We ran PET-OMat-S+D3(BJ) (machine-learned potential) on silver aluminium sulfide (space group R-3m) and found that its unit cell volume (hexagonal axes, Z = 3) is 231.0 Å³ and its volume per atom is 19.25 Å³.